HfTi9Ge6 [P312], neutral vacancy on the titanium sublattice (V_{Ti}) (site 4 of 4), 32-atom cell, from the pure elements; r²SCAN; defect formation enthalpy ΔHf: 2.38 eV
Mg7Zn [P-6m2], neutral zinc on the magnesium site (Zn_{Mg}) (site 1 of 3), 48-atom cell, Zn-rich; r²SCAN; defect formation enthalpy ΔHf: 0.07 eV